DFT results

With r²SCAN, we obtain for MnCo₃ (space group No. 123) an interband part of Im ε(ω) at a photon energy of 3 eV of 16 and an interband part of Im ε(ω) at a photon energy of 5 eV of 6.1.

Calculations on WMoRuPt (space group No. 47) with optPBE-vdW yield a D(E) averaged from about 0.2 eV below to about 0.2 eV above EF of 0.606 states/eV per atom and an average Fermi velocity of 5.576 10⁵ m/s.

Calculations on SrPbS₂ (space group No. 123) with GGA-PBEsol yield a minimum optical phonon frequency ω_min at the Γ point (imaginary modes negative) of 51.33 cm⁻¹.

With r²SCAN+rVV10, we obtain for TlAcI (space group No. 166) a one-dimensional rms displacement of Tl atoms at 298 K of 0.114 Å, a one-dimensional rms displacement of Ac atoms at 298 K of 0.111 Å and a one-dimensional rms displacement of I atoms at 298 K of 0.135 Å.

Calculations on Ag₅In (space group No. 12) with GGA-PBEsol yield an a of 5.061 Å, a lattice constant b of 8.671 Å, a lattice parameter c of 5.077 Å, a density ρ of 10.42 g cm⁻³, a mean nearest-neighbour distance of 2.881 Å and an angle between the a and c axes of the conventional cell of 110.7 °.

With r²SCAN+rVV10, we obtain for CsAu₃S₂ (space group No. 164) a calculated SOC-corrected minimum direct gap of 1.89 eV.

With PBEsol with spin–orbit coupling, we obtain for Hf₂TiN (space group No. 71) a total e–ph coupling constant of 0.34, a percentage of the electron-phonon coupling constant λ from the three lowest branches of 33 %, a superconducting transition temperature of 0.00 K, a Tc (anisotropic) of 0.00 K, a phonon-enhanced Sommerfeld coefficient of 6.9 mJ/(K² mol of formula units) and a total DOS at the Fermi level (both spins) of 0.55 per eV per atom.

Calculations on C₄H₆ (space group No. 12) ((001)-plane biaxial strain: -2.25%, cell clamped out of plane) with r²SCAN+D3(BJ) (remark: doubtful) yield a mh* (harmonic average over directions) of 1.196 m₀.

With HSE, we obtain for CsAgPuCl₆ (space group No. 163) a calculated band gap of 1.83 eV.

With r²SCAN, we obtain for Sr₂GeO₂S₂ (space group No. 12) (remark: doubtful) a mh* (harmonic average over directions) of 1.160 m₀.

Calculations on SrPd2GaAl (space group P4/nmm) with r²SCAN yield a plasma energy of 4.86 eV, an rms Fermi velocity ⟨v_F²⟩^(1/2) of 5.68 ×10⁵ m/s, a figure of merit ρ0λ of 12.9 ×10⁻¹⁶ Ω m², a lowest plasma frequency ωp of 3.99 eV, a largest principal value of ωp of 5.24 eV and a ρλ product along the best axis of 10.6 ×10⁻¹⁶ Ω m².

With r²SCAN, we obtain for RhPtZn₆ (space group No. 25) an interband part of Im ε(ω) at a photon energy of 0.5 eV of 70, an interband part of Im ε(ω) at a photon energy of 0.75 eV of 38, an interband part of Im ε(ω) at a photon energy of 1 eV of 28, an interband part of Im ε(ω) at a photon energy of 1.25 eV of 24, an interband part of Im ε(ω) at a photon energy of 1.5 eV of 23 and an interband part of Im ε(ω) at a photon energy of 2 eV of 15.

Calculations on Ba₂B₂O₅ (space group No. 14) with r²SCAN yield an elastic stiffness C46 of -4.3 GPa.

With r²SCAN+rVV10, we obtain for monoclinic TaTe₂ (20-1) grown on tetragonal TeO₂ (100) a minimum interfacial distance of 3.43 Å and a potential step due to the interface dipole of 0.00 eV.

Calculations on a manganese-for-hafnium substitution in Hf₃O₃N₂ (space group No. 8) (2a (0.05, 0, 0.68)) with r²SCAN with HSE06 band edges yield a (+2/+3) triple donor level above the valence band of 0.11 eV, a (+2/+3) triple donor level below the conduction band of 4.32 eV, a (+1/+2) double donor level above the valence band of 0.32 eV, a (+1/+2) double donor level below the conduction band of 4.11 eV, a (0/+1) donor level above the valence band of 0.64 eV and a donor ionization energy (0/+1) of 3.79 eV.

Calculations on an Ag (111) contact to ML WS₂ with r²SCAN+rVV10 yield an unrelaxed interfacial cleavage energy of 0.635 J m-2, an interface distance d of 2.76 Å, a contact work function of 4.58 eV and a vacuum level shift on adding the 2D layer of -0.313 eV.

With r²SCAN+rVV10, we obtain for Ba4AsS2Br (space group P2/m) a barium 5p occupation number per atom of 6.0, a VBM-referenced center of mass of the occupied Ba 5p partial DOS of -13.45 eV, an arsenic 4s occupation number per atom of 1.8, a VBM-referenced center of mass of the occupied As 4s partial DOS of -8.63 eV, an arsenic 4p occupation number per atom of 5.0 and a VBM-referenced center of mass of the occupied As 4p partial DOS of -0.66 eV.

With r²SCAN, we obtain for TlCuHfS₃ (space group No. 63) (temp. 300 K) a 50% quantile of the κL-weighted phonon frequency distribution of 80 cm⁻¹ and a 90% quantile of the κL-weighted phonon frequency distribution of 196 cm⁻¹.

Calculations on Mg₂In₂Te₅ (space group No. 164) with r²SCAN+rVV10 yield an energy above the convex hull of 20 meV atom⁻¹, an E_coh of 3.06 eV per atom, a density ρ of 5.24 g cm⁻³ and a SOC-corrected formation energy of -0.674 eV per atom.

With r²SCAN, we obtain for Zr₆CO (space group No. 163) an average QTAIM atomic volume of Zr of 20.6 Å3, an average QTAIM atomic volume of C of 14.7 Å3 and an average QTAIM atomic volume of O of 10.7 Å3.

With PET-OMAD-S (machine-learned potential), we obtain for BaCaAuSb (space group No. 216) a formation energy from the elements of -0.85 eV per atom.

Calculations on Y₇Al₂₄VO₄₈ (space group No. 1) with r²SCAN yield a K0 of 166 GPa.

With r²SCAN, we obtain for Mg₂Sc₂Cd₃Zn (space group No. 115) a formation energy from the elements of -0.29 eV per atom.

Calculations on SrGa₂SnO₆ (space group No. 148) with r²SCAN yield a rigidity modulus of 55.7 GPa, a Young's modulus of elasticity of 144 GPa, a lateral contraction ratio ν of 0.29, a density ρ of 5.27 g cm⁻³, a bulk modulus of 108 GPa and a universal anisotropy factor AU of 1.8.